IrAsS<sub>5</sub> (Pc) by the learned potential PET-MAD, at its own relaxed structure and not DFT's → volume after relaxation with a machine learning potential 21.50 Å3/atom, formation energy from a machine learning potential at its own optimized geometries -0.147 eV per atom, machine-learned force field energy above the hull of competing phases at MLFF-optimised geometries 152 meV atom⁻¹
Ba2C3 (C2/m) by the learned potential PET-MAD, at its own relaxed structure and not DFT's → volume after relaxation with a machine learning potential 20.49 Å3/atom, formation energy from a machine learning potential at its own optimized geometries -0.130 eV per atom, machine-learned force field energy above the hull of competing phases at MLFF-optimised geometries 40 meV atom⁻¹